[r2SCAN meta-GGA] SrPt(PO4)2 [C2/c]: hole Fröhlich coupling constant = 5.79, effective longitudinal optical phonon frequency = 57 meV
[r2SCAN+rVV10 and r2SCAN] CsSmZnTe3 [Cmcm]: hole Fröhlich coupling constant = 1.68, E_bind of the hole polaron = 28 meV, m* (hole polaron) = 0.63 mₑ, effective longitudinal optical phonon frequency = 17 meV